Simulation summary

## MgCd3Se4 (P-43m), Cd on Se's site, in the growth that favours it most
r²SCAN+rVV10 with HSE06 band edges results
formation energy with Fermi level in mid gap: 1.79 eV

## Nb5AlSb2 (I4/mcm), 121Sb Mössbauer spectrum
r²SCAN results
isomer shift against InSb (Sb): 2.64 mm/s
quadrupole coupling (Sb): -6.44 mm/s
field gradient Vzz (Sb): 14.7 ×10²¹ V/m²
field gradient's asymmetry (Sb): 0.38

## Pd4Lu3 (#148), (41-50) facet
r²SCAN+rVV10 results
work function: 3.65 eV

## Mg8SnSi3O16 (Pm)
revTPSS results
electron effective mass: 0.50 m_e

## NiCoCaAs2 (#119)
r²SCAN results
absorption of a small sphere in water (400 to 700 nm): 23 μm²/μm³
absorption of a small sphere in water (700 to 1350 nm): 6.2 μm²/μm³

## PdTa2Se4S2 (#12)
r²SCAN+rVV10 results
mean Bader charge (Pd): 0.20 e
mean Bader charge (Ta): 1.89 e
mean Bader charge (Se): -0.62 e
mean Bader charge (S): -0.75 e

## MnRh2Ir5 (I4/mmm)
r²SCAN results
states at the Fermi level per eV per atom of its element (Mn 3d): 0.58
states at the Fermi level per eV per atom of its element (Rh 4d): 1.05
states at the Fermi level per eV per atom of its element (Ir 5d): 0.94

## ordered Sr0.5Ca0.5O (#123), electrons as charge carriers
HSE06 + SOC results
highest power factor over relaxation time (300 K): 11 ×10¹⁰ W/(m K² s)
highest power factor over relaxation time (600 K): 31 ×10¹⁰ W/(m K² s)
highest power factor over relaxation time (900 K): 56 ×10¹⁰ W/(m K² s)